When interstitial O in Mg5ZnO6 (space group C2/m) is calculated with the study of a defect in DD-RSH-CAM (on r2SCAN's structures), the donor ionisation energy EC − ED calculated with DD-RSH-CAM is 6.48 eV, the EA − E_VBM of the defect (DD-RSH-CAM) is 5.68 eV and the deepest defect level from the nearest band edge (DD-RSH-CAM) is 1.76 eV.